crystal & space group & functional & result \\
\hline
MoZn$_6$ & #225 & r²SCAN & shear modulus 53 GPa; Young's modulus 136 GPa \\
LaCo$_3$Ga$_2$ & #191 & r²SCAN & shear modulus 60 GPa; Young's modulus 152 GPa \\
ScCoIn$_5$ & #123 & r²SCAN & shear modulus 38.1 GPa; Young's modulus 98.7 GPa; Poisson ratio 0.30; density 7.68 g/cm³; hydrostatic bulk modulus 80.6 GPa; universal anisotropy index 0.09 \\
YZn$_{12}$ & #139 & r²SCAN & shear modulus 61.3 GPa; Young's modulus 151 GPa \\
Rh$_2$Pd$_2$Pt$_3$ & #12 & r²SCAN & shear modulus 87.7 GPa; Young's modulus 233 GPa; Poisson ratio 0.33; density 16.1 g/cm³; hydrostatic bulk modulus 223 GPa; universal anisotropy index 0.64 \\
Ca$_6$Sn$_2$NF & #225 & r²SCAN & shear modulus 43 GPa; Young's modulus 100 GPa \\
Sr$_4$Ca$_3$Rh$_2$ & #12 & r²SCAN & shear modulus 8.7 GPa; Young's modulus 23.0 GPa; Poisson ratio 0.32; density 3.42 g/cm³; hydrostatic bulk modulus 21.1 GPa; universal anisotropy index 2.0 \\
Ta6WFe & I4/mmm & r²SCAN & shear modulus 79.5 GPa; Young's modulus 212 GPa; Poisson ratio 0.33; density 16.3 g/cm³; hydrostatic bulk modulus 210 GPa; universal anisotropy index 0.08 \\